DFT results

Calculations on the rutile-type RuO2(110)/orthorhombic Na2PtO2(010) interface with r2SCAN+rVV10 with HSE06 band edges (remark: this method failed a lab check: a barrier's change between two metals on one substrate) yield an electron barrier of 2.56 eV and a hole barrier of 0.627 eV.
With r2SCAN+U, we obtain for AlCrO3 (No. 148) (T/K = 300) a lattice thermal conductivity of 33 W/(m K), an isotopically pure lattice thermal conductivity of 33 W/(m K), a lattice thermal conductivity in 100 nm grains of 17 W/(m K), a lattice thermal diffusivity of 11 mm²/s, an isochoric heat capacity of 3.05 MJ/(m³ K) and a heat capacity weighted anharmonic linewidth percent of frequency of 0.64.
Calculations on the (110) surface of MoO3 (Cmcm) (ending in O over Mo) with r2SCAN yield a surface energy of 0.28 J/m2.
Calculations on β-NaBH4 (No. 137) with r2SCAN yield a strongest infrared line of 2394 cm-1, a strongest infrared line's intensity of 905 km/mol, a total infrared intensity of 1848 km/mol and a highest polar longitudinal frequency of 2458 cm-1.
With r2SCAN+rVV10, we obtain for Cs2PaBr2Cl4 (No. 12) a distance to the next valence band of its spin of 2.72 eV and a distance to the valence top of the other spin of 2.75 eV.
Calculations on TaVNiPt (No. 47) with r2SCAN yield a field gradient Vzz (V) of 2.89 ×10²¹ V/m² and a field gradient's asymmetry (V) of 0.43.
With r2SCAN, we obtain for Sr2PdAl4Si3 (No. 115) a mean Bader charge (Sr) of 1.34 e, a mean Bader charge (Pd) of -1.89 e, a mean Bader charge (Al) of 1.49 e and a mean Bader charge (Si) of -2.26 e.
With HSE06+BSE, we obtain for tetragonal BaMoO4 (+2.4% uniaxial strain parallel to [100]) a binding energy of the lowest direct exciton of 2.000 eV, an energy of the lowest bright exciton of 3.867 eV and a refractive index at 589 nm with excitons of 1.947.
Calculations on K2VW3O12 (No. 12) with r2SCAN+U yield an electron density of states mass of 1.7 m_e, an effective density of conduction states at 300 K of 5.7e+19 per cm³, a distance to the next conduction band of its spin of 0.00 eV, a hole mass of 22 m_e, a hole density of states mass of 13 m_e and an effective density of valence states at 300 K of 1.2e+21 per cm³.
Calculations on BaTeF6 (Fm-3m) with HSE06+BSE yield a binding energy of the lowest direct exciton of 1.856 eV, an energy of the lowest bright exciton of 3.814 eV and a refractive index at 589 nm with excitons of 1.587.
With GW (G₀W₀@HSE06), we obtain for ordered BeTe0.75Se0.25 (No. 38) a calculated band gap of 3.08 eV.
With r2SCAN, we obtain for SrBiO3 (No. 14) (T/K = 300) a lattice thermal conductivity (a) of 1.9 W/(m K), a lattice thermal conductivity (b) of 1.8 W/(m K) and a lattice thermal conductivity (c) of 1.9 W/(m K).